Simulation summary

- tetragonal Nd2O2Te (neodymium oxytelluride) (I4/mmm, tetragonal), holes: r2SCAN + SOC thermoelectric power at room temperature and a carrier density of 1e+18 cm⁻³ 608 uV/K, thermoelectric power at room temperature and a carrier density of 1e+19 cm⁻³ 415 uV/K, thermoelectric power at room temperature and a carrier density of 1e+20 cm⁻³ 242 uV/K, thermoelectric power at room temperature and a carrier density of 1e+21 cm⁻³ 91 uV/K
- C:H glass (35 at.% H, density 1.858 g/cm³): r2SCAN+rVV10 (remark: a learned potential made the glass) modulus of elasticity 127.515 GPa, average coordination number 3.267, average bond distance 1.447 Å, formation energy per atom (E_form) 0.223 eV/atom, calculated pressure 4.120 GPa
- Ca2GeSiN4 (I-4): revTPSS (remark: doubtful) hole effective mass mh* harmonically averaged over directions 1.022 m_e
- rhombohedral Mn2ScZrS6 (R3, rhombohedral): DFT-r2SCAN elastic constant C15 1.6 GPa
- beta-trisilicon tetranitride, substitutional Y impurity at the Si site: r2SCAN with HSE06 band edges number of singly occupied orbitals in the 0 charge state 1, number of singly occupied orbitals in the -1 charge state 0.00
- orthorhombic AgZrF5 (Immm, orthorhombic): DFT-r2SCAN electron effective mass along c 0.64 m_e, electron m* (∥ a) 0.72 m_e, electron effective mass along b 0.74 m_e
- orthorhombic Sc8Al (Cmcm, orthorhombic): DFT-r2SCAN ΔHf -0.07 eV/atom
- film of Ti5Al2C3(0001) [R-3m] on Cr(111) [Im-3m]: r2SCAN+rVV10 W_sep 4.41 J/m^2, shortest nearest-neighbour distance across the interface 2.49 Å, contact potential 0.63 eV
- tetragonal ScWRh6 (P4/mmm, tetragonal): DFT-r2SCAN bulk modulus B 251 GPa
- BaSrCu2Se2F2 (P4mm), electrons: HSE06 + SOC maximum PF/τ at room temperature with a Seebeck coefficient of at least 100 μV/K in magnitude 2.4 ×10¹⁰ W/(m K² s)
- hexagonal BaLaZn4 (P6/mmm, hexagonal): DFT-r2SCAN number of 5p electrons per barium atom in filled states 6.0, Ba 5p-band center vs. EF (occupied states) -14.16 eV, number of 5d electrons per lanthanum atom in filled states 3.4, La 5d-band center vs. EF (occupied states) -1.88 eV, number of 4f electrons per lanthanum atom in filled states 0.2, La 4f-band center vs. EF (occupied states) -0.99 eV
- La2Pd3Sn2 (C2/m): DFT-r2SCAN density of states at the Fermi level with spin-orbit coupling 0.39 per eV per atom
- hexagonal CaMg3Cu2 (P6/mmm, hexagonal): DFT-r2SCAN real dielectric function ε1(633 nm) -15, imaginary part of the relative permittivity at 633 nm 8.0
- tetragonal Al2GeSe (I-42d, tetragonal), +3% equibiaxial strain in (001): DFT-HSE06 calculated minimum direct band gap 1.797 eV
- CaMg3Si4O12 (C2): DFT-r2SCAN elastic constant C44 83.5 GPa, elastic constant C55 44.4 GPa, elastic constant C66 69.9 GPa, elastic constant C15 27.3 GPa, elastic constant C25 21.0 GPa, elastic constant C35 31.6 GPa
- monoclinic Hg3Ga3SbAs2Te3 (Cm, monoclinic): mBEEF calculated energy gap 0.00 eV
- monoclinic Ba3Bi2(PO4)4 (C2/c, monoclinic), substitutional Pb impurity at the Bi site: r2SCAN with HSE06 band edges number of singly occupied orbitals in the +1 charge state 0.00, number of singly occupied orbitals in the 0 charge state 1, number of singly occupied orbitals in the -1 charge state 0.00
- orthorhombic Ba2InZrS5 (Cmc21, orthorhombic): r2SCAN+rVV10 closest In–S contact distance 2.40 Å, closest Zr–S contact distance 2.47 Å, closest Ba–S contact distance 3.10 Å
- tetragonal KMn2AsTe (I4mm, tetragonal): derived from the RPA on the spins' coupling (on r2SCAN+U's orbitals) RPA stabilization energy of the lowest antiferro- or ferrimagnetic order over FM 306 meV per magnetic atom
- Ag2ZnGeS4 (I-42m): PET-MAD-S 1.6 (machine-learned potential) min. optical phonon freq. at Γ (imag. as negative) 47.15 1/cm
- film of FePt(100) [P4/mmm] on ZrSiSe(001) [P4/nmm]: r2SCAN+rVV10 W_sep 1.76 J/m^2, shortest nearest-neighbour distance across the interface 2.67 Å, contact potential 0.0308 eV
- Cd2Zn4S3Se3 (P3m1): r2SCAN+SOC volume per atom 23.0 Å³/atom
- orthorhombic Cs3OCl (Pnma, orthorhombic): r2SCAN+rVV10 ΔE(VB1–VB2) 0.00 eV
- orthorhombic CaCu2C2 (Fddd, orthorhombic): DFT-r2SCAN theoretical density 5.134 g/cm³, ⟨dNN⟩ 2.105 Å, length of lattice vector a 6.123 Å, unit-cell parameter b 8.879 Å, cell parameter along the c axis 9.100 Å, average of the 4 shortest interatomic distances from the Cu site 1.999 Å